Calculated properties

r2SCAN+U predicts that Fe3MgO6 in R3, No. 146 has a total magnetic moment of 4.0 μB/formula unit.